First-principles data

HSE06 run on La8PtSe4S3 (R-3m, rhombohedral) finished: theoretical energy band gap = 0.0 eV
r2SCAN run on Sr6Co(CN2)2N3 (P21212) finished: theoretical energy band gap = 1.0 eV